Computed values

Calculations on neutral selenium on the cadmium site (SeCd) (next to 3 Se and 1 Te) in Cd3Se2Te (space group Cmc21) (36-site supercell) with HSE06@PBE yield a calculated maximum gap around the Fermi energy of 1.473 eV and a calculated electronic gap between occupied and empty levels of 1.473 eV.
Calculations on LaMnSbO (space group P4/nmm) with DFT (r2SCAN) yield a V/N of 21.7 Å³/atom.